According to DFT-r2SCAN, Au<sub>2</sub>PdZr (space group Pmmn, No. 59) has a unit-cell volume (Z = 2) of 139.9 Å³. According to r²SCAN+rVV10, Cl<sub>3</sub>KSr (space group Cmcm, No. 63) has a conventional cell volume (Z = 4) of 594.2 Å³ and a volume per atom of 29.71 Å³. According to DFT-PBEsol, BaIr<sub>2</sub>O<sub>8</sub>Sr<sub>3</sub> (space group Amm2, No. 38) has a volume of the conventional unit cell of 392.8 Å³ and a number of formula units Z of 2. According to OFR2, TaW2Cu (space group Fm-3m) has a unit-cell volume of 244.9 Å³ and a number of atoms in the cell of 16.